{"formula": "Li on InP(110)", "xc": "DFT-r2SCAN", "interface energy [J/m²]": -3.01}
{"formula": "AlN(0001)/Ta2Co interface", "xc": "DFT-r2SCAN", "interface energy [J/m²]": 2.86}
{"formula": "β-Ga2O3(-201)/PtIn2 interface", "xc": "DFT-r2SCAN", "interface energy [J/m²]": 1.20}
{"formula": "TiSi on 6H-SiC(000-1)", "xc": "DFT-r2SCAN", "interface energy [J/m²]": 1.87}
{"formula": "Zr2Rh on GaN(000-1)", "xc": "DFT-r2SCAN", "interface energy [J/m²]": -1.39}
{"formula": "Si(001)/Ca5Si3 interface, with interfacial Se", "xc": "DFT-r2SCAN", "interface energy [J/m²]": -0.47}
{"formula": "NiGa on InAs(001)", "xc": "DFT-r2SCAN", "interface energy [J/m²]": 0.895}
{"formula": "PtGe2 on Si(110)", "xc": "DFT-r2SCAN", "interface energy [J/m²]": 0.23}
{"formula": "In2AsP(001)/In interface", "xc": "DFT-r2SCAN", "interface energy [J/m²]": 0.37}
{"formula": "Si(111)/Ta2Co interface", "xc": "DFT-r2SCAN", "interface energy [J/m²]": 0.18}
{"formula": "AlGaN2(000-1)/AuCu3 interface", "xc": "DFT-r2SCAN", "interface energy [J/m²]": 1.82}
{"formula": "β-Ga2O3(100)/Cr interface", "xc": "DFT-r2SCAN", "interface energy [J/m²]": 1.67}
{"formula": "AlN(000-1)/CuAl interface", "xc": "DFT-r2SCAN", "interface energy [J/m²]": 1.96}
{"formula": "AlP(001)/MoIr interface", "xc": "DFT-r2SCAN", "interface energy [J/m²]": 1.21}
{"formula": "ZnSe(110)/TiSi2 interface", "xc": "DFT-r2SCAN", "interface energy [J/m²]": 1.01}
{"formula": "InAs(001)/BaGe interface", "xc": "DFT-r2SCAN", "interface energy [J/m²]": -0.57}